First-principles data

At the PET-OMat-S (machine-learned potential) level, Ru5Ni (space group P-6m2) (+3.6% uniaxial strain along [1-100]) shows a strain energy of 20.34 meV atom⁻¹ and a σ (uniaxial, tension positive) of 13.19 GPa.

At the r2SCAN level, BaSrLaTaO6 (space group Cm) (+3% uniaxial strain along [001]) shows a strain energy of 7.322 meV atom⁻¹ and a σ (uniaxial, tension positive) of 5.145 GPa.

According to MACE-MPA-0 (machine-learned potential), Cu3Au-type PtNi3 (+2% biaxial strain in the (111) plane, other dimensions held) has a strain energy of 14.11 meV atom⁻¹ and an avg. in-plane stress (+ = tension) of 8.750 GPa.

At the MACE-MPA-0 (machine-learned potential) level, wolframite-type gallium tantalate (+1% uniaxial strain along [100]) shows a strain energy of 0.677 meV atom⁻¹ and a σ (uniaxial, tension positive) of 1.975 GPa.

According to MS2, CdHgS2 (space group P3m1) (+2.4% biaxial strain in the (0001) plane) has a strain energy of 7.746 meV atom⁻¹ and an avg. in-plane stress (+ = tension) of 2.089 GPa.

At the PBEsol+D3 level, AgAuAl2O4 (space group P-6m2) (+2% uniaxial strain along [0001]) shows a strain energy of 6.425 meV atom⁻¹ and a σ (uniaxial, tension positive) of 9.338 GPa.

According to PBEsol, zinc-blende SiGe (-1% biaxial strain in the (110) plane) has a strain energy of 2.500 meV atom⁻¹ and an avg. in-plane stress (+ = tension) of -1.908 GPa.

At the PBEsol level, Ag4Ge2S4TeSe (space group Cm) (-2% biaxial strain in the (001) plane) shows a strain energy of 4.924 meV atom⁻¹ and an avg. in-plane stress (+ = tension) of -1.550 GPa.

At the MS0 level, barium fluorosilicate (space group R-3m) (+1% uniaxial strain along [0001]) shows a strain energy of 0.228 meV atom⁻¹ and a σ (uniaxial, tension positive) of 1.085 GPa.

At the rev-vdW-DF2 level, RuAl2 (space group Fddd) (+1% biaxial strain in the (100) plane) shows a strain energy of 3.181 meV atom⁻¹ and an avg. in-plane stress (+ = tension) of 3.566 GPa.

According to LDA, wurtzite-derived Zn2PN3 (-1% uniaxial strain along [100]) has a strain energy of 0.906 meV atom⁻¹ and a σ (uniaxial, tension positive) of -2.872 GPa.

At the LDA level, Se4O9 (space group R-3) (-2% biaxial strain in the (0001) plane) shows a strain energy of 6.634 meV atom⁻¹ and an avg. in-plane stress (+ = tension) of -4.639 GPa.